Simulation summary

compound; symmetry; method; mean atoms-in-molecules (AIM) charge on Pt [e]; mean atoms-in-molecules (AIM) charge on Ge [e]; mean atoms-in-molecules (AIM) charge on Si [e]
ordered Pt2Ge0.5Si0.5; P4/mmm, tetragonal; r2SCAN; -0.62; 0.83; 1.63